Computed values

With r²SCAN+rVV10, we obtain for SSb2Se2 (Pnma) a conventional cell volume of 543.2 Å³, a number of atoms in the cell of 20 and a volume per atom of 27.16 Å³.

Calculations on AuCuSn2 (P-6m2) with PBEsol yield a conventional cell volume of 162.9 Å³, a number of atoms in the cell of 8 and a volume per atom of 20.36 Å³.

With HSE06, we obtain for InOs2Ta (Fm-3m) a conventional cell volume (16 atoms) of 256.7 Å³ and a volume per atom of 16.04 Å³.

Calculations on O5VW (Pmn21) with MACE-MPA-0 (machine-learned potential) yield a conventional cell volume (Z = 2) of 189.3 Å³ and a volume per atom of 13.52 Å³.

With PET-OMat-S (machine-learned potential), we obtain for Bi-IV a conventional cell volume of 517.9 Å³ and a number of atoms in the cell of 16.

With MACE-MPA-0 (machine-learned potential), we obtain for Sc4TaN5 (Immm) a conventional cell volume of 222.8 Å³ and a number of atoms in the cell of 20.

Calculations on As4ClCsO6 (R3m) with r²SCAN+rVV10 yield a conventional cell volume (hexagonal axes) of 730.1 Å³ and a number of formula units Z of 3.

Calculations on Cl12GaK4Ta (R-3m) with PBEsol yield a conventional cell volume (hexagonal axes) of 1466 Å³, a number of atoms in the cell of 54 and a volume per atom of 27.14 Å³.